Calculated properties

We ran DFT (r2SCAN) on SrRuGe3 in I4mm and found that its energy above the convex hull is 63 meV per atom, its cohesive energy Ec is 4.37 eV atom⁻¹, its density of states at the Fermi level is 0.53 per eV per atom, its Sommerfeld parameter γ from the bare DOS at EF is 6.30 mJ/(mol K²) and its mass density is 6.66 g cm⁻³.
We ran DFT (r2SCAN) on CaAu₅Ga₂ in Immm and found that its energy above the convex hull is 54 meV per atom, its cohesive energy Ec is 3.50 eV atom⁻¹, its density of states at the Fermi level is 0.34 per eV per atom, its Sommerfeld parameter γ from the bare DOS at EF is 6.48 mJ/(mol K²), its mass density is 12.25 g cm⁻³ and its ΔHf (incl. SOC) is -0.398 eV atom⁻¹.
When BaCaAgZn in F4̄3m is calculated with DFT (r2SCAN), the energy above the convex hull is 101 meV per atom, the cohesive energy Ec is 2.28 eV atom⁻¹, the density of states at the Fermi level is 0.85 per eV per atom, the Sommerfeld parameter γ from the bare DOS at EF is 8.04 mJ/(mol K²) and the mass density is 4.91 g cm⁻³.
We ran DFT (r2SCAN) on ZrPd₆Ag in P4/mmm and found that its energy above the convex hull is 9 meV per atom, its cohesive energy Ec is 4.62 eV atom⁻¹, its density of states at the Fermi level is 0.62 per eV per atom, its Sommerfeld parameter γ from the bare DOS at EF is 11.60 mJ/(mol K²) and its mass density is 11.04 g cm⁻³.
We ran DFT (r2SCAN) on ordered W₀.₈₇₅Mo₀.₁₂₅ in R3̄m and found that its energy above the convex hull is 0.0 meV per atom, its cohesive energy Ec is 7.68 eV atom⁻¹, its density of states at the Fermi level is 0.37 per eV per atom, its Sommerfeld parameter γ from the bare DOS at EF is 0.88 mJ/(mol K²), its mass density is 18.08 g cm⁻³ and its ΔHf (incl. SOC) is -0.001 eV atom⁻¹.
We ran DFT (r2SCAN) on Ru2ZnB in Cmcm and found that its energy above the convex hull is 17 meV per atom, its cohesive energy Ec is 5.28 eV atom⁻¹, its density of states at the Fermi level is 0.44 per eV per atom, its Sommerfeld parameter γ from the bare DOS at EF is 4.16 mJ/(mol K²) and its mass density is 9.83 g cm⁻³.
When LaCo₂BP in I4mm is calculated with DFT (r2SCAN), the energy above the convex hull is 131 meV per atom, the cohesive energy Ec is 5.30 eV atom⁻¹, the density of states at the Fermi level is 0.70 per eV per atom, the Sommerfeld parameter γ from the bare DOS at EF is 8.25 mJ/(mol K²) and the mass density is 6.85 g cm⁻³.
When La₂YHfN₄ in P2/m is calculated with DFT (r2SCAN), the energy above the convex hull is 39 meV per atom, the cohesive energy Ec is 6.41 eV atom⁻¹, the density of states at the Fermi level is 0.17 per eV per atom, the Sommerfeld parameter γ from the bare DOS at EF is 3.28 mJ/(mol K²), the mass density is 8.13 g cm⁻³ and the ΔHf (incl. SOC) is -1.723 eV atom⁻¹.
We ran DFT (r2SCAN) on La₂Y₅ in C2/c and found that its energy above the convex hull is 22 meV per atom, its cohesive energy Ec is 4.04 eV atom⁻¹, its density of states at the Fermi level is 1.02 per eV per atom, its Sommerfeld parameter γ from the bare DOS at EF is 16.80 mJ/(mol K²) and its mass density is 4.87 g cm⁻³.
When MgFe₃Pd₁₂ in P4/mmm is calculated with DFT (r2SCAN), the energy above the convex hull is 4 meV per atom, the cohesive energy Ec is 4.29 eV atom⁻¹, the density of states at the Fermi level is 0.61 per eV per atom, the Sommerfeld parameter γ from the bare DOS at EF is 22.9 mJ/(mol K²) and the mass density is 10.46 g cm⁻³.
When UPu₂HfN₄ in P2/m is calculated with DFT (r2SCAN), the energy above the convex hull is 4 meV per atom, the cohesive energy Ec is 6.39 eV atom⁻¹, the density of states at the Fermi level is 0.57 per eV per atom, the Sommerfeld parameter γ from the bare DOS at EF is 10.80 mJ/(mol K²), the mass density is 14.12 g cm⁻³ and the ΔHf (incl. SOC) is -1.729 eV atom⁻¹.
When LaMg5Rh2 in Immm is calculated with DFT (r2SCAN), the energy above the convex hull is 16 meV per atom, the cohesive energy Ec is 3.32 eV atom⁻¹, the density of states at the Fermi level is 0.46 per eV per atom, the Sommerfeld parameter γ from the bare DOS at EF is 8.64 mJ/(mol K²) and the mass density is 4.57 g cm⁻³.